| crystal | symmetry | theory | result |
|---|---|---|---|
| Nb5SiSb2 | Cmcm | r2SCAN+rVV10 | volume of the conventional unit cell 589.8 Å³; number of formula units Z 4 |
| ZrTa6 | R-3 | PBEsol | volume of the conventional unit cell (hexagonal axes) 381.7 Å³; number of atoms in the cell 21 |
| HfPdAg | I4mm | PBEsol | volume of the conventional unit cell (Z = 2) 102.6 Å³; volume per atom 17.10 Å³ |
| Al7MoO48W12 | P1 | r²SCAN | volume of the conventional unit cell (68 atoms) 1065 Å³ |
| NaS4Sc3 | R-3m | r2SCAN+rVV10 | volume of the conventional unit cell (hexagonal axes, 48 atoms) 892.3 Å³ |
| O3SrTa | R-3m | MACE-MPA-0 (machine-learned potential) | volume of the conventional unit cell (hexagonal axes, Z = 3) 200.9 Å³; volume per atom 13.40 Å³ |
| Ba5Cl2O9Sb2 | R-3m | r²SCAN | volume of the conventional unit cell (hexagonal axes, 54 atoms) 1124 Å³ |
| spinel CuS4V2 | - | PBEsol | volume of the conventional unit cell 900.5 Å³; number of formula units Z 8 |